In12SnBi7 (R-3, No. 148)
functional: r2SCAN+rVV10
average atomic basin volume of indium from Bader analysis: 25.7 Å³
average atomic basin volume of tin from Bader analysis: 27.0 Å³
average atomic basin volume of bismuth from Bader analysis: 33.8 Å³

Cs2UTeI5 (I4mm)
functional: r2SCAN+U
energy separation to the next valence band of the same spin: 0.00 eV